DFT results

We ran HSE06 on triclinic HgAs₂S₄ [P1] and found that its theoretical least direct gap is 2.64 eV and its theoretical band gap with spin-orbit coupling is 2.46 eV. When trigonal thorium americium oxide ThAm₂O₆ [P-3m1] is calculated with HSE06, the theoretical least direct gap is 1.35 eV. We ran HSE06 on triclinic Rb₂Sb₄S₇ [P-1] and found that its theoretical least direct gap is 2.77 eV, its theoretical band gap with spin-orbit coupling is 2.71 eV and its theoretical least direct gap with spin-orbit coupling is 2.71 eV. When monoclinic Zn(N₃)₂ [P2₁/c] is calculated with HSE06+D3, the theoretical least direct gap is 5.38 eV, the density is 2.56 g/cm³ and the energy above competing phases is 487 meV/atom. When layered perovskite Sr₂TiO₄ (r2SCAN-optimized structure) is calculated with DD-r2SCANH with spin-orbit coupling, the theoretical least direct gap is 4.47 eV. When Na2TiWO6 [P4mm] is calculated with HSE06, the theoretical least direct gap is 2.96 eV, the theoretical band gap with spin-orbit coupling is 2.94 eV and the theoretical least direct gap with spin-orbit coupling is 2.95 eV. We ran r2SCAN+U on monoclinic chromium vanadium oxide Cr₂VO₅ [P2/c] and found that its theoretical least direct gap is 0.86 eV. We ran HSE06 on Ca2MnS3 [Pnma] and found that its theoretical least direct gap is 3.04 eV. When monoclinic NaHIBr [Cm] is calculated with HSE06, the theoretical least direct gap is 4.77 eV, the theoretical band gap with spin-orbit coupling is 4.46 eV and the theoretical least direct gap with spin-orbit coupling is 4.50 eV. When tetragonal cesium lithium manganese selenide CsLiMnSe₂ [I-4m2] is calculated with HSE06, the theoretical least direct gap is 3.57 eV. As measured, ZnSe (P63mc) has a band gap of 2.8 eV (wurtzite, 0 K, direct). When 2H-ZnSe is calculated with HSE06, the theoretical least direct gap is 2.46 eV. We ran HSE06 on B1 RaS and found that its theoretical least direct gap is 3.31 eV, its theoretical band gap with spin-orbit coupling is 3.10 eV and its theoretical least direct gap with spin-orbit coupling is 3.10 eV. We ran HSE06 on monoclinic thallium actinium protactinium sulfide Tl₂Ac₂PaS₆ [C2/m] and found that its theoretical least direct gap is 2.30 eV. When Li2Mn3GaO8 [C2/m] is calculated with HSE06, the theoretical least direct gap is 2.63 eV. We ran r2SCAN on BiRuO4 [Pc] and found that its theoretical least direct gap is 0.69 eV and its theoretical band gap with spin-orbit coupling is 0.39 eV. When orthorhombic thallium gallium fluoride Tl₂GaF₅ [Cmcm] is calculated with HSE06, the theoretical least direct gap is 5.26 eV, the theoretical band gap with spin-orbit coupling is 5.03 eV and the theoretical least direct gap with spin-orbit coupling is 5.03 eV. Experimentally, CoNb2O6 (Pbcn) has a density of 5.56 g/cm³. When CoNb2O6 [P42/mnm] is calculated with HSE06, the theoretical least direct gap is 3.23 eV, the density is 5.53 g/cm³ and the energy above competing phases is 21 meV/atom. When trigonal strontium manganese fluoride SrMn₂F₆ [P-31m] is calculated with HSE06, the theoretical least direct gap is 4.84 eV, the density is 3.73 g/cm³ and the energy above competing phases is 23 meV/atom. We ran HSE06 on monoclinic cesium lanthanum titanium sulfide CsLaTiS₄ [P2₁/m] and found that its theoretical least direct gap is 3.26 eV and its theoretical band gap with spin-orbit coupling is 3.21 eV. When rhombohedral Ag₃WO₃F₃ [R3] is calculated with r2SCAN, the theoretical least direct gap is 2.36 eV and the theoretical band gap with spin-orbit coupling is 1.88 eV. When orthorhombic Pb₆O₄(BO₃)(NO₃) [Pmmn] is calculated with HSE06, the theoretical least direct gap is 3.26 eV, the theoretical band gap with spin-orbit coupling is 3.20 eV and the theoretical least direct gap with spin-orbit coupling is 3.28 eV. When orthorhombic rubidium lanthanum oxide Rb₅LaO₄ [Pmmn] is calculated with HSE06, the theoretical least direct gap is 2.80 eV and the theoretical band gap with spin-orbit coupling is 2.79 eV. When monoclinic Ge₂SiO₆ [C2/c] is calculated with GW (G0W0 from r2SCAN), the theoretical least direct gap is 7.67 eV, the quasiparticle weight at valence top is 0.80, the quasiparticle weight at conduction bottom is 0.86, the theoretical band gap with spin-orbit coupling is 7.62 eV and the theoretical least direct gap with spin-orbit coupling is 7.67 eV. We ran HSE06 on monoclinic FeHCl₄ [P2₁/m] and found that its theoretical least direct gap is 3.29 eV. We ran HSE06 on trigonal potassium cadmium chromium chloride K₃CdCr₂Cl₉ [P-3m1] and found that its theoretical least direct gap is 1.43 eV. We ran HSE06 on rhombohedral NaGe₃SbTe₅ [R3m] and found that its theoretical least direct gap is 1.22 eV, its theoretical band gap with spin-orbit coupling is 0.78 eV and its theoretical least direct gap with spin-orbit coupling is 0.92 eV. When Ac3SbO3 [Pnma] is calculated with HSE06, the theoretical least direct gap is 1.09 eV. We ran r2SCAN on orthorhombic aluminum niobium oxide Al₃NbO₆ [Cmcm] and found that its theoretical least direct gap is 2.32 eV. We ran r2SCAN+U on Na3Li3Ti2F12 [P-1] and found that its theoretical least direct gap is 2.05 eV. When triclinic MgFe(CO₃)₂ [P-1] is calculated with HSE06, the theoretical least direct gap is 4.01 eV. We ran HSE06 on NaCuPaS3 [Cmcm] and found that its theoretical least direct gap is 2.05 eV. When tetragonal sodium actinium titanium oxide NaAcTiO₄ [P4/nmm] is calculated with HSE06, the theoretical least direct gap is 4.38 eV, the theoretical band gap with spin-orbit coupling is 4.08 eV and the theoretical least direct gap with spin-orbit coupling is 4.21 eV.